Simulation summary

crystal; space group; theory; remark; result
KTl2PaI8; P2/m, #10; r2SCAN+rVV10; -; "volume of the conventional unit cell 571.3 Å³; number of formula units Z 1; volume per atom 47.61 Å³"
Er2CoSbI2; P3m1, #156; r2SCAN+rVV10; -; "unit cell volume (Z = 1) 175.8 Å³; volume per atom 29.30 Å³"
In2GaAlS6; P-6m2; DFT (LDA); -; "conventional cell volume 202.4 Å³; number of atoms in the cell 10; volume per atom 20.24 Å³"
AlP3O6F6; R-3c, #167; r2SCAN+rVV10; -; unit cell volume (hexagonal axes, 96 atoms) 1506 Å³
MgSnO2; R3m, #160; DFT-r2SCAN; -; unit cell volume (hexagonal axes, Z = 3) 184.5 Å³
LaCo2BGe; I4mm, #107; DFT-PBEsol; -; "cell volume 147.8 Å³; number of formula units Z 2; volume per atom 14.78 Å³"
ordered Sr3Sn0.5Ge0.5O; Imm2, #44; OFR2; -; cell volume V (20 atoms) 519.7 Å³
MgCdSn; P6_3mc, #186; DFT-r2SCAN; -; cell volume V (Z = 2) 147.8 Å³
CsIrS2; P-3m1, #164; r2SCAN+D3(BJ)-ATM; -; "cell volume V (4 atoms) 90.13 Å³; volume per atom 22.53 Å³"
ordered Ga0.5Al0.5; Aem2, #39; DFT-PBE; -; "unit cell volume (8 atoms) 160.3 Å³; volume per atom 20.04 Å³"
La6Ir2O; P21/c; DFT-r2SCAN; -; "unit cell volume 499.3 Å³; number of formula units Z 2"
Sm5Pd2Sb; I4/mcm, #140; DFT-r2SCAN; -; "unit cell volume 863.0 Å³; number of formula units Z 4"
Ti3CuAl2; P3m1, #156; DFT-PBEsol; -; "cell volume 93.77 Å³; number of formula units Z 1"
PbHgBe2Te4; P3m1, #156; DFT-r2SCAN; -; unit cell volume (Z = 1) 242.2 Å³
V6Mn4CoPd; I4/mmm; DFT-r2SCAN; doubtful; "volume of the conventional unit cell 324.6 Å³; number of formula units Z 2"
LaRu2As2; I4/mmm, #139; DFT-PBE; -; "cell volume V (Z = 2) 192.6 Å³; volume per atom 19.26 Å³"
AlSe; I4/mmm; DFT-r2SCAN; -; "unit cell volume 160.6 Å³; number of atoms in the cell 8"
Rb2MnV4O13; I4mm, #107; PBE+U; -; cell volume (40 atoms) 707.2 Å³
ordered Rb0.75K0.25TlCl2; R-3m, #166; r2SCAN+rVV10; -; "unit cell volume (hexagonal axes) 1588 Å³; number of atoms in the cell 48"
Sc2Ag2Cu2CdIn; P-4m2, #115; DFT-HSE06; -; "unit-cell volume 143.5 Å³; number of atoms in the cell 8; volume per atom 17.94 Å³"
TaCoNi; Cmcm, #63; r2SCAN+rVV10; -; "unit cell volume 151.5 Å³; number of formula units Z 4"
CaCu2Ga; R-3m; DFT-r2SCAN; -; unit cell volume (hexagonal axes, 12 atoms) 227.1 Å³
Ba2ZrNbO6; P4/mmm, #123; DFT-PBE; -; "volume of the unit cell 145.4 Å³; number of atoms in the cell 10"
Ag6SbAsO8; P23, #195; TPSS; -; "cell volume V (Z = 1) 241.8 Å³; volume per atom 15.11 Å³"